Simulation summary

HSE06 + spin-orbit coupling gives valence-band holes in tetragonal Y₂Ti₂O₅Se₂ in I4/mmm, no. 139 a highest power factor over relaxation time (300 K) of 4.2 ×10¹⁰ W/(m K² s), a highest power factor over relaxation time (600 K) of 13 ×10¹⁰ W/(m K² s) and a highest power factor over relaxation time (900 K) of 25 ×10¹⁰ W/(m K² s).

PET-OMAD-S (machine-learned potential) gives Sn6Si3Ge in R3m a bulk modulus of 51 GPa.

r2SCAN+rVV10 with HSE06 band edges gives monoclinic ScTaO₄(110) on orthorhombic Cs₂S₃(010) a valence offset (film less substrate) of -2.58 eV and a conduction offset (film less substrate) of 0.795 eV.

DFT-HSE06 gives Hf on the La site (Hf_{La}) in orthorhombic LaCuHf₂N₄ in Cmcm, no. 63 (remark: further charges may be stable) a transition level above valence band (+1/0) of 1.01 eV and a transition level below conduction band (+1/0) of 0.00 eV.

DFT-r2SCAN predicts that an a-SiO₂/largely crystalline HfO₂ stack with a dipole layer of 50% Sc/50% V oxide (remark: a learned potential made the glass) has a threshold shift of -0.174 V, an added thickness of 2.910 Å and an energy per cation from its crystalline oxide of -0.008 eV.

r2SCAN shifted to the HSE06 gap gives Li2SrPH in Cmcm a theoretical onset above band gap of 0.40 eV, an onset of direct absorption at 10 per μm of 3.15 eV, a direct absorption at 589 nm of 0.00 per μm and an efficiency of an ideal solar cell 0.5 μm thick by direct absorption of 9.1 %.

DFT-r2SCAN predicts that hexagonal Hf₆WSb₂ in P6̄2m, no. 189 has an interband ε2 (3 eV) of 14 and an interband ε2 (5 eV) of 10.

DFT-r2SCAN gives orthorhombic sodium pentafluoroantimonate(III) in P2₁2₁2₁, no. 19 a field gradient Vzz (Sb) of -26.5 ×10²¹ V/m², a field gradient's asymmetry (Sb) of 0.22, a quadrupole coupling size (Sb) of 349 MHz and a highest NQR line (Sb) of 104 MHz.